Na3CeSm2S6 (C2/m) by DFT-r2SCAN -> volume of the unit cell (Z = 2) 578.6 Å³
SiGe3 (P3m1) by PET-OMAD-S (machine-learned potential) -> unit-cell volume 87.82 Å³, number of formula units Z 1
Al4PAs3 (Pmm2) by PBEsol+D3(BJ) -> cell volume V 173.6 Å³, number of formula units Z 1
SnSi₃O₈ (Cmmm) by DFT-PBEsol -> cell volume (24 atoms) 213.2 Å³
FeTiAs (P-62m) by PET-OMat-S (machine-learned potential) -> cell volume V 122.6 Å³, number of formula units Z 3, volume per atom 13.62 Å³
Sn₃HfSe₈ (P-3m1) by PBE+D3(BJ) -> volume of the unit cell 303.9 Å³, number of atoms in the cell 12
SrMg2As2 (C2/m) by PET-OMAD-S (machine-learned potential) -> cell volume 245.5 Å³, number of formula units Z 2
PbLi₂I₄ (C2/m) by SCAN -> unit cell volume 528.9 Å³, number of formula units Z 2
L12 Ru₃Nb by PET-MAD-S 1.6 (machine-learned potential) -> conventional cell volume (Z = 1) 58.18 Å³, volume per atom 14.54 Å³
Au₂Sc₃Mg (P4/mmm) by PET-OMat-S (machine-learned potential) -> volume of the unit cell (6 atoms) 124.1 Å³, volume per atom 20.68 Å³
SnSi7 (P21/m) by MACE-MPA-0 (machine-learned potential) -> unit cell volume (16 atoms) 352.6 Å³
LaAsP (P2₁/c) by r2SCAN+rVV10 -> unit cell volume 286.8 Å³, number of formula units Z 4